DFT results

r2SCAN meta-GGA predicts that orthorhombic YNiPt [Imma, no. 74] has an energy above hull of 54 meV/atom, a cohesive energy of 5.68 eV/atom, a states at Fermi level of 0.45 per eV per atom, an unenhanced Sommerfeld coefficient of 3.15 mJ/(mol K²), a density of 11.25 g/cm³ and a formation energy with spin-orbit coupling of -0.853 eV/atom. r2SCAN meta-GGA predicts that V2C [Pbcn] has a vibrational entropy (50 K) of 1.2 J/(mol K), a vibrational entropy (100 K) of 8.4 J/(mol K), a vibrational entropy (200 K) of 30.0 J/(mol K), a vibrational entropy (298 K) of 49.5 J/(mol K), a vibrational entropy (600 K) of 93.3 J/(mol K) and a vibrational entropy (1000 K) of 129.3 J/(mol K). Experiment gives V2C (phase not stated) a standard entropy of 51 J/(mol K) (298 K). r2SCAN+rVV10 gives MnFeSe4 [P2/m] an energy above hull of 58 meV/atom, a cohesive energy of 3.65 eV/atom, a states at Fermi level of 0.31 per eV per atom, an unenhanced Sommerfeld coefficient of 4.38 mJ/(mol K²) and a density of 5.87 g/cm³. PBEsol+DMFT predicts that tetragonal Ru₂GeAl [P4/mmm, no. 123] has an electronic heat capacity coefficient γ of 4.804 mJ/(mol K²). PET-MAD, harmonic, on a structure that the potential relaxed and DFT didn't predicts that orthorhombic ZnGeO₂ [Pca2₁, no. 29] has a ratio of the lowest phonon gap's upper edge to its lower (1 if there is no gap) by a learned potential of 1.1, a zero-point energy by a learned potential of 60.0 meV per atom and a vibrational entropy at 298 K by a learned potential of 90.4 J/(mol K). PBEsol+DMFT gives orthorhombic Y₂RuFeZn [Imm2, no. 44] an electronic heat capacity coefficient γ of 44.985 mJ/(mol K²). PBEsol+DMFT gives tetragonal FeCu₂Al₄ [I4/mmm, no. 139] an electronic heat capacity coefficient γ of 11.004 mJ/(mol K²). r2SCAN+rVV10 predicts that tetragonal Sr₄CaTe₅ [I4/mmm, no. 139] has a vibrational entropy (50 K) of 73 J/(mol K), a vibrational entropy (100 K) of 193 J/(mol K), a vibrational entropy (200 K) of 348 J/(mol K), a vibrational entropy (298 K) of 445 J/(mol K), a vibrational entropy (600 K) of 617 J/(mol K) and a vibrational entropy (1000 K) of 744 J/(mol K).